DFT results

[DFT-r2SCAN] LuBa2O3Br [P4/nmm]: lowest optical phonon frequency at Γ (imaginary shown as negative) = 36.37 1/cm, ε∞ (isotropic average) = 3.808, zero-frequency electronic refractive index (directional average) = 1.951, birefringence Δn (ne − no) = 0.030
[SevenNet-0+D3(BJ) (machine-learned potential)] In2NP [P3m1]: lowest optical phonon frequency at Γ (imaginary shown as negative) = 20.71 1/cm
[DFT (LDA)] In2SrBaP2 [P-3m1]: lowest optical phonon frequency at Γ (imaginary shown as negative) = 69.88 1/cm
[DFT-PBEsol] Li5Mn [Cmmm] (remark: not the ground state): lowest optical phonon frequency at Γ (imaginary shown as negative) = 157.1 1/cm